Calculations on C14H16S4 [P-1] with r²SCAN+rVV10 yield an E above hull of 156 meV per atom, a cohesive energy (E_coh) of 4.63 eV/atom and a calculated density of 1.56 g/cc.
Calculations on monoclinic Sn3S4 [C2/m, No. 12] with r²SCAN+rVV10 yield a C46 of -6.8 GPa.
Calculations on BeCd3O4 [I-42m] with PBEsol yield an E_f of -1.40 eV/atom.
Calculations on rhombohedral Y8Ga3Te4S [R-3m, No. 166] with r²SCAN+rVV10 yield an ε_2 at 3 eV excluding the intraband (Drude) term of 9.0 and an ε_2 at 5 eV excluding the intraband (Drude) term of 8.8.
With MACE-MPA-0 (machine-learned potential), we obtain for tetragonal HfTiAg2 [P4mm, No. 99] (remark: without LO-TO splitting) a highest-frequency Γ mode without LO–TO splitting of 233 cm⁻¹.
With vdW-DF3-opt1, we obtain for trigonal MoPt2Au2 [P-3m1, No. 164] (-1% uniaxial strain along [1-100]) an average DOS within approximately ±0.2 eV of the Fermi level of 0.861 states/eV per atom, an E_strain of 0.928 meV per atom and a uniaxial tensile stress (negative in compression) of -1.292 GPa.
With r2SCAN, we obtain for tetragonal La2Ni4GaP3 [P-4m2, No. 115] a CIE L* of 71, a CIELAB red-green coordinate a* of -5, a b* coordinate in CIELAB colour space of 2 and a C* value in CIELAB color space of 5.
With r2SCAN, we obtain for monoclinic Tb3Si2S8I [C2/c, No. 15] (at 600 K) a median heat-carrier MFP of 5.2 nm, a median speed of heat-carrying phonons of 2.0 km s⁻¹ and a median lifetime of heat-carrying phonons of 2.5 ps.
With r²SCAN+rVV10, we obtain for monoclinic C10H14N8NiO2 [C2/m, No. 12] a calculated density of 1.60 g/cc.
Calculations on the (010) face of monoclinic NaNiO2 [P2_1/c, No. 14] (4.5 Å film) with MACE-MPA-0 (machine-learned potential) yield a surface formation energy of 1.11 J/m².
With r²SCAN with HSE06 band edges, we obtain for interstitial O in In6TeO12 [R-3] (in the growth that favours it most) a defect formation energy E^f for a mid-gap Fermi level of 3.16 eV.
Calculations on Y2Ni3Al [P63/mmc] with r2SCAN yield an atomic volume of 16.2 Å^3/atom.
With optB86b-vdW+U, we obtain for orthorhombic CuGeO3 (remark: not the ground state) a maximum atom-resolved spin moment of 0.760 Bohr magnetons.
Calculations on tetragonal Ag5FCl4 [I4/mmm, No. 139] (+2.4% biaxial strain in the (001) plane, other dimensions held) with GFN1-xTB (tight binding) yield an E_strain of 8.978 meV per atom and a half-trace of the in-plane stress tensor (compression negative) of 2.529 GPa.
Calculations on monoclinic ZrTa2Se6 [C2/m, No. 12] with r²SCAN+rVV10 yield a Drude plasma frequency of 3.62 eV, a Fermi velocity v_F (rms) of 5.03 ×10⁵ m/s, a product of resistivity and mean free path of 19.5 ×10⁻¹⁶ Ω m², a smallest intraband plasma frequency of 1.27 eV, a Drude plasma energy (maximum over directions) of 4.56 eV and a ρλ product along the best axis of 12.4 ×10⁻¹⁶ Ω m².
With r2SCAN, we obtain for monoclinic Dy2O2(SO4) [C2/c, No. 15] (remark: 4f levels left out) a band-gap shift per unit pressure of 19.6 meV/GPa, a calculated change in band gap per unit volumetric strain of -2.69 eV, a calculated direct band gap deformation potential ∂E_g,dir/∂ln V of -2.22 eV and a bulk modulus −V(∂P/∂V) of 137 GPa.
Calculations on tetragonal Cs2AuBr5 [I4mm, No. 107] with r²SCAN+rVV10 yield an E above hull of 18 meV per atom, a cohesive energy (E_coh) of 2.76 eV/atom, a calculated density of 4.82 g/cc and a formation energy with SOC of -1.164 eV/atom.
With r²SCAN+rVV10, we obtain for WMo2S6 [P3m1] an energy offset between the first and second valence bands of 0.13 eV.
With r2SCAN, we obtain for monoclinic NiRhIr [C2/m, No. 12] a C46 of 11.9 GPa.
With r2SCAN, we obtain for orthorhombic ZnInAlF6 [Imma, No. 74] a hole mass along the a-axis of 4.3 mₑ, an effective mass of holes in the b direction of 17 mₑ and a hole effective mass along [001] of 19 mₑ.
Calculations on tetragonal AgZn2GaO4 [I-42m, No. 121] (at 4 GPa) with PBEsol yield an atomic volume of 12.2 Å^3/atom.
Calculations on triclinic C14H12ClN3OS [P-1, No. 2] with r²SCAN+rVV10 shifted to the HSE06 gap yield a principal refractive index at 589 nm (33° from a) of 1.57, a 589 nm refractive index for polarization 54° off the c-axis of 2.03 and a 589 nm refractive index for polarization 37° off the c-axis of 2.21.
Calculations on rhombohedral Lu3BiO6 [R-3, No. 148] with r2SCAN yield a magnetic moment per atom of 0.00 μB/atom.
Calculations on the Co_Sr defect in tetragonal Sr3BN3 [P4/mmm, No. 123] (site 1a at 0 0 0) with r²SCAN with HSE06 band edges yield a transition level (+3/0) above E_v of 0.08 eV, a transition level (+3/0) below E_c of 1.25 eV, an acceptor level (0/-1) above E_v of 1.13 eV and an acceptor level (0/-1) below E_c of 0.19 eV.
With r²SCAN+U, we obtain for tetragonal Rb2MnSbF6 [I4/mmm, No. 139] a nearest-neighbour Mn–F distance of 2.03 angstrom, a nearest-neighbour Sb–F distance of 2.18 angstrom and a nearest-neighbour Rb–F distance of 3.09 angstrom.
With rev-vdW-DF2, we obtain for orthorhombic Sn2CdO3 [Pmn2_1, No. 31] an electron band mass of 0.35 mₑ.
Calculations on Ba5Hf4S13 [I4/mmm] with HSE06 + spin-orbit coupling yield an undoped electrical conductivity over relaxation time along the a axis at 900 K of 0.0040 ×10¹⁸ per Ω m s.
Calculations on the Vac_Bi defect in cubic Mg3BiN [Pm-3m, No. 221] with r²SCAN with HSE06 band edges yield a zero-phonon energy for electron capture at a centre of charge +2 of 0.83 eV, a relaxation energy for electron capture in charge state +2 of 0.25 eV, an average phonon energy for electron capture in charge state +2 of 42 meV, a lower bound on the Huang–Rhys factor S for electron capture in charge state +2 of 5.9, a configuration-coordinate crossing-point barrier for electron capture by the +2 charge state of 0.34 eV and a luminescence peak if a centre of charge +2 captures an electron radiatively of 0.58 eV.
Calculations on Sr2NiTeO6 [P21/c] with r²SCAN+U shifted to the HSE06 gap yield a threshold energy for direct absorption of 1 per micrometer of 4.36 eV, a calculated onset energy in excess of the band gap E_g of 0.53 eV, a threshold energy for direct absorption of 10 per micrometer of 4.77 eV, a 589 nm absorption coefficient due to k-conserving transitions of 0.00 per μm and an ideal solar cell efficiency η (thickness L = 0.5 μm, direct absorption) of 0.0 %.
Calculations on the neutral B_i defect in tetragonal Zr2PdGe2 [P4/mbm, No. 127] (30-atom cell) with PBEsol yield an average DOS within approximately ±0.4 eV of the Fermi level of 0.410 states/eV per atom.
Calculations on trigonal SnAs2O6F2 [P-3m1, No. 164] with DD-RSH-CAM yield a calculated smallest valence-to-conduction band gap at the same k-point of 7.098 eV.
Calculations on Cs3Li2Cl5 [Imm2] with PBEsol yield a wavenumber of the lowest-lying optical phonon at the Brillouin zone centre (negative if imaginary) of 33.50 cm⁻¹, a mean electronic dielectric constant ε_∞ of 2.845 and a long-wavelength index of refraction (isotropic average) of 1.687.